First-principles data

| crystal | space group | method | remark | result |
|---|---|---|---|---|
| Rb2Y2BiO6 | C2/m | DFT-r2SCAN | - | volume of the unit cell 412.5 Å³; number of formula units Z 2 |
| In5Ga3P8 | #5 | SevenNet-l3i5 (machine-learned potential) | - | volume of the unit cell 745.0 Å³; number of formula units Z 2; volume per atom 23.28 Å³ |
| Mg3IrGa3Ge2 | #189 | DFT-r2SCAN | - | conventional cell volume 157.3 Å³; number of atoms in the cell 9 |
| Cs2O | Pnma | SCAN | - | unit cell volume 364.8 Å³; number of atoms in the cell 12 |
| CuCoNiAl3 | #156 | DFT-PBE | - | volume of the conventional unit cell (6 atoms) 73.94 Å³ |
| MgCdSe2 | #186 | DFT-PBE | - | conventional cell volume 226.8 Å³; number of formula units Z 2 |
| La2NiSnO6 | #123 | MACE-MPA-0 (machine-learned potential) | - | cell volume V (10 atoms) 129.9 Å³ |
| Pb2V4O9F2 | C2/m | PBE+U | - | conventional cell volume 427.7 Å³; number of formula units Z 2; volume per atom 12.58 Å³ |
| LuTlTe2 | #166 | DFT-PBEsol | - | unit cell volume (hexagonal axes) 384.2 Å³; number of atoms in the cell 12 |
| SrTiO3 | #38 | rigid-ion Morse (force field) | doubtful | conventional cell volume (Z = 2) 120.7 Å³ |
| GaAl3As4 | P63mc | r2SCAN+rVV10 | - | unit cell volume 362.7 Å³; number of formula units Z 2 |
| Ga4PBi2Sb | #160 | DFT-r2SCAN | - | cell volume (hexagonal axes) 675.4 Å³; number of atoms in the cell 24 |